defect chalcopyrite Ga2ZnSe4 (I-4) by r2SCAN meta-GGA → net magnetic moment 0.00 μB/formula unit